{"formula": "YCrGeO5", "sg": "Pbam", "xc": "r²SCAN+U", "yttrium electric field gradient (Vzz) [×10²¹ V/m²]": 6.78, "η of the EFG at Y": 0.83, "chromium electric field gradient (Vzz) [×10²¹ V/m²]": 1.35, "η of the EFG at Cr": 0.38, "absolute value of the nuclear quadrupole coupling constant of chromium [MHz]": 4.90, "max. NQR freq. (Cr) [MHz]": 2.51}
{"formula": "rhombohedral TlClO3", "sg": "R3m, No. 160", "xc": "r2SCAN meta-GGA", "oxygen electric field gradient (Vzz) [×10²¹ V/m²]": 18.6, "η of the EFG at O": 0.08, "absolute value of the nuclear quadrupole coupling constant of oxygen [MHz]": 11.5, "max. NQR freq. (O) [MHz]": 3.46}
{"formula": "orthorhombic intermetallic Y2Co3Ga4", "sg": "Fmmm, No. 69", "xc": "r2SCAN meta-GGA", "yttrium electric field gradient (Vzz) [×10²¹ V/m²]": -5.50, "η of the EFG at Y": 0.02, "gallium electric field gradient (Vzz) [×10²¹ V/m²]": -6.90, "η of the EFG at Ga": 0.33, "absolute value of the nuclear quadrupole coupling constant of gallium [MHz]": 28.5, "max. NQR freq. (Ga) [MHz]": 14.5}
{"formula": "ScZnSn2", "sg": "P4/mmm", "xc": "r2SCAN meta-GGA", "scandium electric field gradient (Vzz) [×10²¹ V/m²]": -0.14, "η of the EFG at Sc": 0.00, "absolute value of the nuclear quadrupole coupling constant of scandium [MHz]": 0.759, "max. NQR freq. (Sc) [MHz]": 0.163, "zinc electric field gradient (Vzz) [×10²¹ V/m²]": 2.12, "η of the EFG at Zn": 0.00}
{"formula": "SmCo2In", "sg": "Pmma", "xc": "r2SCAN meta-GGA", "indium electric field gradient (Vzz) [×10²¹ V/m²]": 4.37, "η of the EFG at In": 0.19, "absolute value of the nuclear quadrupole coupling constant of indium [MHz]": 81.6, "max. NQR freq. (In) [MHz]": 13.6}
{"formula": "orthorhombic strontium zinc manganese selenide (SrZnMnSe3)", "sg": "Cmcm, No. 63", "xc": "r2SCAN meta-GGA", "strontium electric field gradient (Vzz) [×10²¹ V/m²]": -2.14, "η of the EFG at Sr": 0.02, "absolute value of the nuclear quadrupole coupling constant of strontium [MHz]": 15.8, "max. NQR freq. (Sr) [MHz]": 2.64, "zinc electric field gradient (Vzz) [×10²¹ V/m²]": 2.30, "η of the EFG at Zn": 0.98}
{"formula": "orthorhombic lanthanum germanide (La2Ge3)", "sg": "Immm, No. 71", "xc": "r2SCAN meta-GGA", "lanthanum electric field gradient (Vzz) [×10²¹ V/m²]": 5.95, "η of the EFG at La": 0.35, "absolute value of the nuclear quadrupole coupling constant of lanthanum [MHz]": 29.6, "max. NQR freq. (La) [MHz]": 6.27}
{"formula": "monoclinic intermetallic CoNi4Pt3", "sg": "C2/m, No. 12", "xc": "r2SCAN meta-GGA", "cobalt electric field gradient (Vzz) [×10²¹ V/m²]": 4.10, "absolute value of the nuclear quadrupole coupling constant of cobalt [MHz]": 41.6, "max. NQR freq. (Co) [MHz]": 8.85}
{"formula": "LiNb8O14", "sg": "Pbam", "xc": "r2SCAN meta-GGA", "lithium electric field gradient (Vzz) [×10²¹ V/m²]": -0.06, "η of the EFG at Li": 0.20, "absolute value of the nuclear quadrupole coupling constant of lithium [MHz]": 0.061, "max. NQR freq. (Li) [MHz]": 0.031}
{"formula": "monoclinic cesium gallium tin sulfide (CsGaSnS4)", "sg": "P21/m, No. 11", "xc": "r²SCAN+rVV10", "cesium electric field gradient (Vzz) [×10²¹ V/m²]": 3.10, "η of the EFG at Cs": 0.42, "absolute value of the nuclear quadrupole coupling constant of cesium [MHz]": 0.257, "max. NQR freq. (Cs) [MHz]": 0.054, "gallium electric field gradient (Vzz) [×10²¹ V/m²]": -2.58, "η of the EFG at Ga": 0.75}
{"formula": "La3YN4", "sg": "P2/c", "xc": "r2SCAN meta-GGA", "yttrium electric field gradient (Vzz) [×10²¹ V/m²]": -1.16, "η of the EFG at Y": 0.15}
{"formula": "hexagonal Ba(ClO4)2·3H2O", "sg": "P63/m, No. 176", "xc": "r2SCAN meta-GGA", "barium electric field gradient (Vzz) [×10²¹ V/m²]": -10.7, "η of the EFG at Ba": 0.00, "absolute value of the nuclear quadrupole coupling constant of barium [MHz]": 61.0, "max. NQR freq. (Ba) [MHz]": 30.5, "chlorine electric field gradient (Vzz) [×10²¹ V/m²]": 0.019, "η of the EFG at Cl": 0.00}
{"formula": "monoclinic Hf4C2O", "sg": "C2/m, No. 12", "xc": "r2SCAN meta-GGA", "carbon electric field gradient (Vzz) [×10²¹ V/m²]": 0.17, "η of the EFG at C": 0.45, "oxygen electric field gradient (Vzz) [×10²¹ V/m²]": -2.30, "η of the EFG at O": 0.88, "absolute value of the nuclear quadrupole coupling constant of oxygen [MHz]": 1.42, "max. NQR freq. (O) [MHz]": 0.384}
{"formula": "orthorhombic intermetallic Zr2CoPt", "sg": "Amm2, No. 38", "xc": "r2SCAN meta-GGA", "cobalt electric field gradient (Vzz) [×10²¹ V/m²]": 5.28, "η of the EFG at Co": 0.55, "absolute value of the nuclear quadrupole coupling constant of cobalt [MHz]": 53.6, "max. NQR freq. (Co) [MHz]": 11.1}
{"formula": "Sc3AuC", "sg": "P-6", "xc": "r2SCAN meta-GGA", "carbon electric field gradient (Vzz) [×10²¹ V/m²]": 1.52, "η of the EFG at C": 0.00}
{"formula": "hexagonal intermetallic Y3Mg3Ag2Zn", "sg": "P-62m, No. 189", "xc": "r2SCAN meta-GGA", "yttrium electric field gradient (Vzz) [×10²¹ V/m²]": 3.02, "η of the EFG at Y": 0.15, "magnesium electric field gradient (Vzz) [×10²¹ V/m²]": 0.42, "η of the EFG at Mg": 0.36, "absolute value of the nuclear quadrupole coupling constant of magnesium [MHz]": 2.01, "max. NQR freq. (Mg) [MHz]": 0.588}